We ran r2SCAN+rVV10 on Y3CTe2 (C2/c) and found that its interband ε2 (3 eV) is 8.5 and its interband ε2 (5 eV) is 8.9.
When AlGaMnSe4 (I-4) (at 600 K) is calculated with r2SCAN+rVV10, the lattice thermal conductivity (a) is 2.8 W/(m K), the lattice thermal conductivity (b) is 2.8 W/(m K) and the lattice thermal conductivity (c) is 3.6 W/(m K).
When Au2InSr (P63/mmc) is calculated with r2SCAN, the field gradient Vzz (Sr) is -2.68 ×10²¹ V/m², the field gradient's asymmetry (Sr) is 0.00, the quadrupole coupling size (Sr) is 19.8 MHz, the highest NQR line (Sr) is 3.29 MHz, the field gradient Vzz (In) is 14.9 ×10²¹ V/m² and the field gradient's asymmetry (In) is 0.00.
When C8H8N6NiS2 (P21/c) is calculated with r2SCAN+rVV10, the mean electron mass is 15.00 m_e.